DFT results

With r²SCAN, we obtain for Sc11Pt4Al9 (Cmmm) a Re εr at 633 nm wavelength of -0.04 and an imaginary permittivity ε″ at 633 nm of 24.
With r²SCAN, we obtain for Sr2Pd4AuGe3 (P-4m2) a Re εr at 633 nm wavelength of -8.4 and an imaginary permittivity ε″ at 633 nm of 9.9.
With r²SCAN, we obtain for Sc₃YSe₄ (Cmmm) a Re εr at 633 nm wavelength of -3.7 and an imaginary permittivity ε″ at 633 nm of 2.5.
With r²SCAN, we obtain for V₃ZrB₄ (Pmm2) a Re εr at 633 nm wavelength of 3.7 and an imaginary permittivity ε″ at 633 nm of 21.
Calculations on Ca2ScRh7P3 (I-4m2) with r²SCAN yield a Re εr at 633 nm wavelength of -5.8 and an imaginary permittivity ε″ at 633 nm of 20.
Calculations on Y2Au2Sn (P4/mbm) with r²SCAN yield a Re εr at 633 nm wavelength of -1.1 and an imaginary permittivity ε″ at 633 nm of 24.
With r2SCAN+rVV10, we obtain for Zn₃AgBa₂Sb₄ (P4̄m2) a Re εr at 633 nm wavelength of 9.2 and an imaginary permittivity ε″ at 633 nm of 11.
Calculations on AgTe (C2/m) with r2SCAN+rVV10 yield a Re εr at 633 nm wavelength of 5.7 and an imaginary permittivity ε″ at 633 nm of 8.1.
With r²SCAN, we obtain for GaZn₅Cu (C2/c) a Re εr at 633 nm wavelength of -20 and an imaginary permittivity ε″ at 633 nm of 38.
With r2SCAN+rVV10, we obtain for CaPdBi2 (P4/nmm) a Re εr at 633 nm wavelength of -12 and an imaginary permittivity ε″ at 633 nm of 8.6.
With r²SCAN, we obtain for NbZr₆Hf (Amm2) a Re εr at 633 nm wavelength of -6.7 and an imaginary permittivity ε″ at 633 nm of 25.
Calculations on Ti4MoCo5 (P4/mmm) with r²SCAN yield a Re εr at 633 nm wavelength of 12 and an imaginary permittivity ε″ at 633 nm of 23.
With r²SCAN, we obtain for Hg₃Ca (P6₃/mmc) a Re εr at 633 nm wavelength of -7.7 and an imaginary permittivity ε″ at 633 nm of 19.
With r²SCAN, we obtain for Ba2Zn4In3Ge (P-4m2) a Re εr at 633 nm wavelength of -4.0 and an imaginary permittivity ε″ at 633 nm of 17.
With r²SCAN, we obtain for LiMgPb2 (P4/mmm) a Re εr at 633 nm wavelength of -21 and an imaginary permittivity ε″ at 633 nm of 3.2.
Calculations on SrScB12 (P4/mmm) with r²SCAN yield a Re εr at 633 nm wavelength of 9.5 and an imaginary permittivity ε″ at 633 nm of 5.2.